Simulation summary

Q: What does rev-vdW-DF2 give for tetragonal In2SnF4 [I4/mmm, #139]?
A: The cell volume (14 atoms) is 265.8 Å³.

Q: What does GGA-PBEsol give for orthorhombic Co2Ni2As3P [Pmm2, #25]?
A: The cell volume is 105.0 Å³ and the number of atoms in the cell is 8.

Q: What does PET-OMat-S+D3(BJ) (machine-learned potential) give for sphalerite (zinc sulfide)?
A: The cell volume is 155.7 Å³ and the number of atoms in the cell is 8.

Task: estimate the r2SCAN+rVV10 result for tetragonal LaBiO [P4/nmm, #129].
Answer: cell volume 146.4 Å³ and number of atoms in the cell 6

Q: What does r²SCAN give for bismite (bismuth oxide)?
A: The cell volume is 334.0 Å³ and the number of formula units Z is 4.

Q: What does r2SCAN+U give for rhombohedral Li3AlMo2O6 [R3m, #160]?
A: The cell volume (hexagonal axes) is 324.7 Å³ and the number of atoms in the cell is 36.

Q: What does PBE+D3(BJ) give for MgSnO2 [P21/m]?
A: The cell volume (8 atoms) is 125.7 Å³.

Task: estimate the r2SCAN-L result for orthorhombic Hf2ScPt2Ag3 [Amm2, #38].
Answer: cell volume 305.4 Å³ and number of formula units Z 2

Q: What does GGA-PBEsol give for alpha-iron?
A: The cell volume (2 atoms) is 21.64 Å³.

Task: estimate the GGA-PBEsol result for Ta3CP2 [Amm2].
Answer: cell volume 371.8 Å³ and number of formula units Z 4

Q: What does GGA-PBE give for tetragonal NiCuAl2 [P4/mmm, #123]?
A: The cell volume (Z = 1) is 50.86 Å³.

Task: estimate the HSE result for orthorhombic Hf3Ni2IrCu3Al3 [Imm2, #44].
Answer: cell volume 352.3 Å³ and number of formula units Z 2